Formula	Space group	System	Theory	Remark	Result
SmPd2Ge2	I4/mmm, No. 139	-	r²SCAN	-	formation energy relative to the convex hull 0.0 meV per atom; N(E_F) 0.47 per eV per atom; γ_bare 5.55 mJ/(mol K²); ρ_calc 9.10 g cm⁻³
ZrNb2Sn	Cmcm, No. 63	-	r²SCAN	-	formation energy relative to the convex hull 50 meV per atom; cohesion energy 5.75 eV/atom; N(E_F) 0.80 per eV per atom; γ_bare 7.56 mJ/(mol K²); ρ_calc 7.99 g cm⁻³; SOC-corrected formation energy -0.301 eV/atom
V3MnIr6	P21/m	-	r²SCAN	-	formation energy relative to the convex hull 46 meV per atom; cohesion energy 6.51 eV/atom; N(E_F) 0.58 per eV per atom; γ_bare 13.7 mJ/(mol K²); ρ_calc 16.42 g cm⁻³; SOC-corrected formation energy -0.512 eV/atom
Fe–B–P metallic glass (74 at.% Fe, 20 at.% B and 6 at.% P)	-	-	r²SCAN	a learned potential made the glass	vibrational entropy S_vib at 300 K 2.91 k_B per atom; zero point energy E_ZP 50.4 meV per atom
CrRuFeAl	F-43m, No. 216	-	PBEsol+DMFT	-	electronic specific heat coefficient 24.912 mJ/(mol K²)
Zr6FeSn2	P-62m, No. 189	-	PBEsol+DMFT	-	electronic specific heat coefficient 29.151 mJ/(mol K²)
Y2IrSn4	Amm2	-	r²SCAN	-	formation energy relative to the convex hull 103 meV per atom; cohesion energy 4.64 eV/atom; N(E_F) 0.45 per eV per atom; γ_bare 7.49 mJ/(mol K²); ρ_calc 8.06 g cm⁻³; SOC-corrected formation energy -0.580 eV/atom
Mo6Ni7	R-3m	+1% uniaxial strain along [1-100]	PBEsol+DMFT	-	electronic specific heat coefficient 55.30 mJ/(mol K²)